DFT results

Li$_8$N$_2$Te in I4$_1$md
functional: hybrid DFT (HSE06)
net magnetic moment μ: 0.00 μ_B/atom

NH2Cl3 in P21/m
functional: r2SCAN+D4
cell volume per atom: 17.5 Å³ per atom

Cu$_7$Li$_4$S$_7$ in P3m1
functional: DFT (r2SCAN)
E$_f$: -0.65 eV atom⁻¹

NaO$_5$TiV in Cc
functional: DFT (r2SCAN)
calculated density: 3.36 g/cm3
E$_{hull}$ (compound itself excluded from the hull): 3 meV/atom
cohesive energy E$_c$: 5.89 eV atom⁻¹